Computed values

## BaZnCr$_2$O$_8$ (R$\bar{3}$, #148)
r2SCAN results
shear modulus: 31.5 GPa
Young's modulus: 79.6 GPa
Poisson ratio: 0.26
density: 4.51 g/cm³
hydrostatic bulk modulus: 54.3 GPa
universal anisotropy index: 0.78

## Cs$_4$BeAs$_2$ (R$\bar{3}$m, #166), at the lattice parameters of Cs$_4$BeP$_2$
BEEF-vdW results
lowest optical phonon at the zone centre (negative if imaginary): 31.08 cm⁻¹

## USe2Br (Cmcm)
r2SCAN+rVV10 results
computed band gap: 0.00 eV

## WMnRuAl (F$\bar{4}$3m, #216)
r2SCAN results
elastic constant (C11): 465 GPa
elastic constant (C12): 175 GPa
elastic constant (C44): 147 GPa

## La$_3$NiInS$_7$ (P6$_3$, #173)
r2SCAN results
energy above hull: 8 meV/atom
cohesive energy: 5.11 eV/atom
density: 4.78 g/cm³

## MnPd4Au4 (I4/mmm)
r2SCAN + SOC results
magnetic anisotropy constant: -0.55 MJ/m³
magnetic anisotropy energy: -0.49 meV per magnetic atom
spin magnetisation: 0.38 T

## CaCo$_2$O$_4$ (Cmcm, #63)
r2SCAN+U results
distance to the next valence band of its spin: 0.00 eV

## VRh$_8$Ga$_2$ (C2/m, #12)
r2SCAN results
field gradient Vzz (V): -0.70 ×10²¹ V/m²
field gradient's asymmetry (V): 0.63
quadrupole coupling size (V): 0.882 MHz
highest NQR line (V): 0.181 MHz
field gradient Vzz (Ga): -3.35 ×10²¹ V/m²
field gradient's asymmetry (Ga): 0.29

## LiZnAsO$_4$ (I$\bar{4}$, #82)
r2SCAN+rVV10 results
volume: 12.6 Å³/atom

## Ti$_3$Nb$_3$Ir$_2$ (R32, #155)
r2SCAN results
field gradient Vzz (Ti): 2.67 ×10²¹ V/m²
field gradient's asymmetry (Ti): 0.03
quadrupole coupling size (Ti): 16.0 MHz
highest NQR line (Ti): 3.42 MHz
field gradient Vzz (Nb): 15.8 ×10²¹ V/m²
field gradient's asymmetry (Nb): 0.00

## Ti2Pd2Au2InAl (P-4m2)
r2SCAN results
magnetic moment: 0.07 μB/atom

## SrAuO$_2$ (C2/m, #12)
TASK results
computed smallest direct gap: 2.228 eV

## Ru$_2$MnSb (Fm$\bar{3}$m, #225)
r2SCAN results
sizes of spin moments (with spin-orbit coupling, Ru): 0.17 μB
sizes of spin moments (with spin-orbit coupling, Mn): 3.85 μB

## CsRbCO$_3$ (C2/c, #15)
r2SCAN results
elastic constant (C46): -1.5 GPa

## CuSn(NH$_3$)$_2$(OH)$_6$ (P$\bar{1}$, #2)
r2SCAN+rVV10 results
rms displacement at 298 K (N, a): 0.138 Å
rms displacement at 298 K (N, b): 0.130 Å
rms displacement at 298 K (N, c): 0.139 Å
rms displacement at 298 K (H, a): 0.179 Å
rms displacement at 298 K (H, b): 0.183 Å
rms displacement at 298 K (H, c): 0.197 Å

## tetracarbonyldichloroosmium(II) (P4$_2$/mnm, #136)
r2SCAN+rVV10 results
formation energy: -0.78 eV/atom

## amorphous Si83Al17 oxide
r2SCAN+rVV10 results
remark: a learned potential made the glass; this method failed its lab check; its conductivities tend to be low
Allen-Feldman thermal conductivity (600 K): 1.11 W/(m K)

## Bi6O8Te (R-3)
DD-RSH-CAM with spin-orbit coupling results
computed excess of the least direct gap over the band gap by DD-RSH-CAM: 0.08 eV

## YI$_2$ (R3m, #160)
r2SCAN+rVV10 results
hole mass (in the ab plane): 2.9 m_e
hole mass (along c): 2.9 m_e

## La$_2$MnRh$_3$Sb$_4$ (P$\bar{4}$m2, #115), neutral vacancy on the Sb sublattice (site 3 of 3), 30 atoms/cell
rev-vdW-DF2 results
density of states within about 0.4 eV of the Fermi level: 0.614 states/eV per atom
spin polarisation near the Fermi level: -1.66 %
net spin moment of the cell: 11.3 μB
largest spin moment on one atom: 3.529 μB

## ordered CdS$_{0.5}$Te$_{0.5}$ (Pmn2$_1$, #31), (1 0 0)-oriented surface, 6.5 Å slab
r2SCAN+D3(BJ) results
surface electron affinity: 3.73 eV

## Ba$_2$(PO$_4$)I (P2$_1$/c, #14)
r2SCAN results
nearest neighbours (P–O): 1.53 Å
nearest neighbours (Ba–O): 2.63 Å
nearest neighbours (Ba–I): 3.63 Å

## monolayer phosphorene on TaS2
r2SCAN+rVV10 results
unrelaxed work of separation: 0.331 J/m²
spacing: 3.33 Å
work function of the contact: 6.11 eV
change of vacuum level on adding the sheet: -0.815 eV

## Ba$_3$FeBi$_2$O$_9$ (P$\bar{3}$m1, #164), applied [11$\bar{2}$0]–[1$\bar{1}$00] shear of +4.5%
PBEsol results
lowest optical phonon at the zone centre (negative if imaginary): 32.77 cm⁻¹